Calculated properties

Crystal  Space group  Functional  Conduction-band density-of-states effective mass [m_e]  Electron effective density of states (Nc) at 300 K [cm⁻³]  Energy offset of the second conduction band from the first [eV]  Effective mass of holes [m_e]  Density of states effective mass of holes [m_e]  Effective density of states in the valence band at 300 K [cm⁻³]
Pr₂H₂Br₃Cl  P3m1  r²SCAN+rVV10  5.3  3.1e+20  0.00  1.7  1.7  5.4e+19